With r2SCAN, we obtain for Y6AuSe5 (C2/m, No. 12) an energy above the convex hull of 0.0 meV/atom, a cohesive energy (E_coh) of 5.27 eV per atom, a DOS at E_F of 0.31 per eV per atom, a γ_bare of 8.8 mJ/(mol K²), a ρ of 6.35 g cm⁻³ and a formation energy per atom including spin-orbit coupling of -1.886 eV per atom.
Calculations on Li2O2 (P4_2/mnm, No. 136) with r2SCAN yield a constant-volume heat capacity (Cv, 50 K) of 6.8 J/(mol K), a constant-volume heat capacity (Cv, 100 K) of 24.0 J/(mol K), a constant-volume heat capacity (Cv, 200 K) of 53.6 J/(mol K), a constant-volume heat capacity (Cv, 298 K) of 71.2 J/(mol K), a constant-volume heat capacity (Cv, 600 K) of 90.4 J/(mol K) and a constant-volume heat capacity (Cv, 1000 K) of 96.0 J/(mol K). In the lab, Li2O2 (P63/mmc) shows a heat capacity of 70.6 J/(mol K) (298 K).
Calculations on SrPd6Ag6 (Immm, No. 71) with r2SCAN yield an energy above the convex hull of 13 meV/atom, a cohesive energy (E_coh) of 3.56 eV per atom, a DOS at E_F of 0.33 per eV per atom, a γ_bare of 10.1 mJ/(mol K²) and a ρ of 9.84 g cm⁻³.
With r²SCAN+rVV10, we obtain for Ba4BiS2 (Cmcm, No. 63) an energy above the convex hull of 53 meV/atom, a cohesive energy (E_coh) of 4.30 eV per atom, a DOS at E_F of 0.09 per eV per atom, a γ_bare of 1.47 mJ/(mol K²), a ρ of 5.02 g cm⁻³ and a formation energy per atom including spin-orbit coupling of -1.782 eV per atom.